Calculated properties

r2SCAN+rVV10 run on Er(OH)₂Br in P2₁/m finished: m_e* (7° from [101]) = 0.76 m_e, electron effective mass along b = 0.98 m_e, m_e* (14° from [101̄]) = 2.3 m_e
r2SCAN meta-GGA run on Cr₂Ni₉Ir in P1̄ finished: closest Ni–Ni contact distance = 2.46 Å, Cr–Ni nearest-neighbor distance = 2.47 Å, Ni–Ir nearest-neighbor distance = 2.51 Å
r2SCAN+rVV10 run on Ca₅Sn₂Te₂ in Cmce finished: computed E_g^dir = 1.15 eV, computed energy gap including spin-orbit interaction = 1.03 eV
r2SCAN meta-GGA run on ScSbO4 in Cmmm finished: r2SCAN full-QHA average linear CTE at 300 K = 4.2 ppm/°C, fraction of the positive contribution to thermal expansion canceled by modes with negative Grüneisen parameters at 300 K (r2SCAN) = 12 %, phonon thermal conductivity divided by linear expansion coefficient at 300 K from r2SCAN = 8.14 MW/m
DFT (PBEsol) run on monoclinic In₂Ge₂O₇ finished: electron effective mass m* = 0.24 m_e
HISS run on BaSrCdB2O6 in Cm finished: computed band gap = 5.98 eV
r2SCAN meta-GGA run on wurtzite-derived orthorhombic ZnSnN₂ in Pna2₁ finished: electron effective mass m* = 0.08 m_e
r2SCAN, at 300 K with vibrations run on Ho2SeS2 in Immm finished: vibrationally corrected r²SCAN volume at 300 K = 27.23 Å3/atom
r2SCAN meta-GGA run on YHg₂ in P6/mmm, (101̄0) facet finished: specific surface energy = 1.06 J m⁻²
r2SCAN meta-GGA run on Ti5GaAl2 in I4/mmm finished: interband ε_2 at 0.5 eV = 63, interband ε_2 at 0.75 eV = 54, interband ε_2 at 1 eV = 51, interband ε_2 at 1.25 eV = 31, interband ε_2 at 1.5 eV = 27, interband ε_2 at 2 eV = 17
r2SCAN+U run on Cs₄RbTl₃Ni₈Cr₁₂O₄₈ in R3 finished: cell volume per atom = 14.6 Å3/atom
r2SCAN meta-GGA run on Hf6MnAl2 in P-62m finished: density of electronic states at ε_F = 0.90 per eV per atom
r2SCAN meta-GGA run on D011 NiAl₃, (011) facet (remark: on (011), with the saddle 0.34 eV below the gas) finished: DFT-r2SCAN reaction barrier for H₂O dissociation starting from the free molecule and clean surface = 0.00 eV
r2SCAN meta-GGA run on Ca₅Pd₆Ge₆ in Im3̄m finished: plasma energy ħω_p = 3.9 eV, root-mean-square Fermi velocity = 0.64 ×10⁶ m/s, logarithmic moment ω_ln of the Eliashberg function = 15 meV, ħω̄_2 = 17 meV, Eliashberg function moment 2∫ω α²F(ω) dω = 74 meV², phonon energy at which the cumulative electron-phonon coupling λ(ω) reaches half its total = 15 meV
r2SCAN+SOC run on Rb2Pd3S4 in Fmmm, electrons (remark: The undoped crystal's own electrons and holes change the coefficient by 10 μV/K or more up to 10¹⁸ per cm³ at 900 K, and the second set's often at heavier doping and lower temperature too. Those values hang on the gap, and on giving electrons and holes the same relaxation time. r2SCAN usually makes a gap too narrow. HSE06 gives these bands a gap of 2.20 eV) finished: S at carrier concentration 1e+18 cm⁻³ and T = 900 K = -738 μV K⁻¹, S at carrier concentration 1e+19 cm⁻³ and T = 900 K = -552 μV K⁻¹, S at carrier concentration 1e+20 cm⁻³ and T = 900 K = -354 μV K⁻¹, S at carrier concentration 1e+21 cm⁻³ and T = 900 K = -157 μV K⁻¹
r2SCAN meta-GGA run on Ti3Ni in Cmcm finished: bandwidth of hyperbolic dispersion = 0.00 eV, avg. Im ε_inter for λ from 800 to 2500 nm = 49
r2SCAN meta-GGA run on AcOCl in P4/nmm finished: shear modulus G = 34.5 GPa, Young modulus = 89.0 GPa, Poisson ratio = 0.29, mass per unit volume = 7.14 g/cm^3, bulk modulus B = 70.5 GPa, Ranganathan–Ostoja-Starzewski anisotropy index = 0.44; vs experiment: density = 7.23 g/cm³ (PbFCl type, X-ray density from lattice constants, X-ray diffraction)
r2SCAN meta-GGA run on LaCr₄N₄ in I4/m finished: optical reflectivity R at 450 nm = 39 %, optical reflectivity R at 550 nm = 44 %, optical reflectivity R at 633 nm = 47 %, optical reflectivity R at 650 nm = 48 %
r2SCAN meta-GGA run on Y₄RhIn₃ in P4/mmm finished: unscreened intraband plasma energy = 3.57 eV, smallest eigenvalue of the unscreened plasma frequency tensor = 2.22 eV, lowest volume plasmon energy E_p = 12.25 eV, solar absorptance α_s (opaque) = 44 %, daylight transmission at 10 nm thickness = 25 %, bandwidth of hyperbolic dispersion = 0.00 eV
HSE06 hybrid DFT run on RbSbO₃ in R3̄ finished: computed E_g^dir = 4.80 eV
r2SCAN meta-GGA run on PbTi₂O₅ in Pmmn, at a temperature of 300 K finished: lattice contribution to the thermal conductivity along a within one grain of size 100 nm = 3.6 W/mK, phonon thermal conductivity in the b direction inside one 100 nm grain = 2.6 W/mK, intragranular κ_lat along the c axis (grain size 100 nm) = 1.2 W/mK
r2SCAN+U run on K₂PuBr₆ in C2/m finished: ΔE_hull = 13 meV/atom, mass per unit volume = 4.11 g/cm^3
r2SCAN meta-GGA run on Ti₂Ni₂AlBi in I4̄2d finished: density of states effective mass for electrons = 1.1 m_e, effective conduction band density of states (300 K) = 3.1e+19 cm^-3, energy separation between the two lowest conduction bands = 0.00 eV, effective hole mass = 1.9 m_e, m*_DOS,h = 6.3 m_e, N_V (300 K) = 4e+20 cm^-3
r2SCAN+U run on Sr₄CoTaO₈ in Cmmm, at a temperature of 300 K finished: lattice contribution to the thermal conductivity along a within one grain of size 100 nm = 4.8 W/mK, phonon thermal conductivity in the b direction inside one 100 nm grain = 3.5 W/mK, intragranular κ_lat along the c axis (grain size 100 nm) = 4.6 W/mK